Simulation summary

According to r2SCAN, YHfGe2N5 (space group P-42m) has a conventional cell volume (Z = 4) of 455.4 Å³. According to r2SCAN, AgAl (space group P4/mmm) has a conventional cell volume (Z = 4) of 132.8 Å³ and a volume per atom of 16.60 Å³. According to r2SCAN, Ni4O5 (space group I4/m) has a conventional cell volume (18 atoms) of 171.0 Å³. At the PBE level, LiAgO (space group I4/mmm) shows a conventional cell volume of 328.4 Å³ and a number of formula units Z of 8. According to LDA, 2H-molybdenum(IV) telluride has a conventional cell volume (Z = 2) of 142.5 Å³. According to PET-OMat-S (machine-learned potential), Cd3SeTe2 (space group Immm) has a conventional cell volume of 325.9 Å³ and a number of formula units Z of 2. According to PBEsol, Mg3PdCu8 (space group P-4m2) has a conventional cell volume (Z = 1) of 161.8 Å³. At the WC level, MnIrPtAl (space group F-43m) shows a conventional cell volume (16 atoms) of 223.6 Å³. According to r2SCAN, MnFeCoNi (space group I-4m2) (remark: doubtful: it relaxed to a cell whose proportions differ from the given one's by over 8%) has a conventional cell volume (8 atoms) of 94.88 Å³. According to PBEsol, V3Cr7W2 (space group Immm) has a conventional cell volume (Z = 2) of 296.3 Å³. According to r2SCAN, Ag3GaAl5 (space group P3m1) has a conventional cell volume of 148.1 Å³ and a number of formula units Z of 1. At the PBEsol level, Cs2KMoBrCl5 (space group I4mm) shows a conventional cell volume (20 atoms) of 629.1 Å³. According to PW91, 2H-zinc monosulfide has a conventional cell volume (Z = 2) of 82.43 Å³ and a volume per atom of 20.61 Å³. At the PET-OMat-S (machine-learned potential) level, Fe7Pb (space group I4/mmm) shows a conventional cell volume (16 atoms) of 209.0 Å³. According to PBEsol, RuAl2 (space group I4/mmm) has a conventional cell volume (Z = 2) of 82.07 Å³. According to r²SCAN+D3(BJ), Mo2Se3Te (space group C2/m) has a conventional cell volume of 521.5 Å³ and a number of formula units Z of 4. At the PBEsol level, WSiGe (space group P3212) shows a conventional cell volume of 126.9 Å³ and a number of atoms in the cell of 9. According to r²SCAN+rVV10, La2Ga2As (space group R-3m) has a conventional cell volume (hexagonal axes) of 388.5 Å³ and a number of atoms in the cell of 15. At the PET-MAD-S 1.6 (machine-learned potential) level, Li2GaAlTe4 (space group I-4) shows a conventional cell volume of 480.0 Å³ and a number of atoms in the cell of 16. At the r2SCAN level, Fe3In (space group Pm-3m) shows a conventional cell volume (Z = 1) of 55.60 Å³. At the PET-OMAD-S (machine-learned potential) level, NaInSi (space group P4/nmm) shows a conventional cell volume of 146.4 Å³ and a number of formula units Z of 2. At the MACE-MPA-0 (machine-learned potential) level, Hf3Zn2In (space group P4/mmm) shows a conventional cell volume of 115.4 Å³ and a number of formula units Z of 1. According to PBEsol, Ag3TaS3Te (space group R3m) has a conventional cell volume (hexagonal axes) of 653.9 Å³, a number of atoms in the cell of 24 and a volume per atom of 27.25 Å³. At the MS-PBEl level, VMo2S4 (space group C2/m) shows a conventional cell volume of 232.0 Å³ and a number of formula units Z of 2.